Computed values

tetragonal AgNb3Pd [#107] was studied in r²SCAN, where its lightness (L*) equals 81, its CIELAB a* (+ red, − green) equals -1, its b* (CIELAB color) equals 1 and its chroma in the CIE L*a*b* colour space equals 1.

Within r²SCAN+rVV10, Sr2Ge2Bi [P4/mbm] is found to have a lightness (L*) of 79, a CIELAB a* (+ red, − green) of -4, a b* (CIELAB color) of 2 and a chroma in the CIE L*a*b* colour space of 5.

Within r²SCAN, hexagonal Al5Ni2 [#194] is found to have a lightness (L*) of 83, a CIELAB a* (+ red, − green) of -3, a b* (CIELAB color) of 1 and a chroma in the CIE L*a*b* colour space of 3.

rhombohedral CaIn4Sc3 [#166] was studied in r²SCAN, where its lightness (L*) equals 79, its CIELAB a* (+ red, − green) equals -2, its b* (CIELAB color) equals -1 and its chroma in the CIE L*a*b* colour space equals 2.

orthorhombic AlGe [#36] was studied in r²SCAN, where its lightness (L*) equals 73, its CIELAB a* (+ red, − green) equals 7, its b* (CIELAB color) equals -2 and its chroma in the CIE L*a*b* colour space equals 7.

Mg2Pd4CuSb [R-3m] was studied in r²SCAN, where its lightness (L*) equals 78, its CIELAB a* (+ red, − green) equals 1, its b* (CIELAB color) equals 12 and its chroma in the CIE L*a*b* colour space equals 12.

Within r²SCAN, rhombohedral AlAu4Mg2Sn [#166] is found to have a lightness (L*) of 91, a CIELAB a* (+ red, − green) of 0.00, a b* (CIELAB color) of 1 and a chroma in the CIE L*a*b* colour space of 1.

Within r²SCAN+rVV10, triclinic Hg2Te3Tl6 [#2] is found to have a lightness (L*) of 79, a CIELAB a* (+ red, − green) of 0.00, a b* (CIELAB color) of -3 and a chroma in the CIE L*a*b* colour space of 3.

trigonal B4Pt6Sr [#164] was studied in r²SCAN, where its lightness (L*) equals 73, its CIELAB a* (+ red, − green) equals 1, its b* (CIELAB color) equals 10 and its chroma in the CIE L*a*b* colour space equals 10.

Within r²SCAN, hexagonal HfMg14Zn [#187] is found to have a lightness (L*) of 91, a CIELAB a* (+ red, − green) of 1, a b* (CIELAB color) of 0.00 and a chroma in the CIE L*a*b* colour space of 1.

Within r²SCAN, Sr2MgIn2 [C2/m] is found to have a lightness (L*) of 80, a CIELAB a* (+ red, − green) of 1, a b* (CIELAB color) of 7 and a chroma in the CIE L*a*b* colour space of 7.

ScZn4Ga [P6/mmm] was studied in r²SCAN, where its lightness (L*) equals 83, its CIELAB a* (+ red, − green) equals 1, its b* (CIELAB color) equals 1 and its chroma in the CIE L*a*b* colour space equals 1.

Within r²SCAN, monoclinic Pd4Zn3Zr2 [#12] is found to have a lightness (L*) of 77, a CIELAB a* (+ red, − green) of 1, a b* (CIELAB color) of 3 and a chroma in the CIE L*a*b* colour space of 3.

YCuSn [P63mc] was studied in r²SCAN, where its lightness (L*) equals 80, its CIELAB a* (+ red, − green) equals 0.00, its b* (CIELAB color) equals 9 and its chroma in the CIE L*a*b* colour space equals 9.

Within r²SCAN, tetragonal Mo5W4 [#139] is found to have a lightness (L*) of 80, a CIELAB a* (+ red, − green) of 1, a b* (CIELAB color) of 0.00 and a chroma in the CIE L*a*b* colour space of 1.

Within r²SCAN, tetragonal B24Ba3Y [#123] is found to have a lightness (L*) of 58, a CIELAB a* (+ red, − green) of -2, a b* (CIELAB color) of -6 and a chroma in the CIE L*a*b* colour space of 6.